First-principles data

compound	space group	case	theory	remark	electron band mass [m0]
Br6ErIn2Tl	No. 146	-	r²SCAN+rVV10	-	1.30
BaCo2S3	No. 63	-	r2SCAN	-	1.20
O5Sr2Zn3	No. 71	-	r²SCAN+D3(BJ)	-	0.33
beta-silver gallium oxide	-	-	r2SCAN	-	0.23
double perovskite IrLa2MgO6	-	-	r2SCAN	-	3.80
Cd2MgTe3	No. 9	+0.5% [010] uniaxial strain	PBEsol	-	0.10
AgNaSe	No. 216	-	TASK	-	0.16
Ge4SSe2Sn2Te3	No. 8	-	r2SCAN	-	0.20
C12H14AgF6N6Sb	No. 15	-	r²SCAN+rVV10	-	6.20
In3AlO6	P-6m2	-	PBEsol	-	0.21
BiB2O4F	P32	-	r2SCAN	-	2.00
boron nitride	No. 194	-	r²SCAN+rVV10	-	0.50
BiK2O6Pu	No. 225	-	r2SCAN	-	8.70
BiO6TiW	No. 5	-	r²SCAN+U	-	1.20
Rb3Ce3ThSe8	R-3m	-	r²SCAN+rVV10	-	17.00
Cs3RbTlBr5	P1	-	PBEsol	doubtful	0.69
Sr3Al2(SeO3)6	R-3c	-	r2SCAN	-	1.70
Ga3AlN3P	R3m	-	PBEsol+SOC	doubtful: the gap is so narrow that the bands may be inverted	0.23
CdMg2O4Zn	No. 166	-	LDA	-	0.25
Al2Ga3InN6	No. 1	-	PBEsol	-	0.20
BrClN	No. 2	-	r²SCAN+rVV10	-	1.50
BaI2·2H2O	No. 15	-	r2SCAN	-	0.31
C14H8Se2	No. 61	-	r²SCAN+rVV10	-	2.43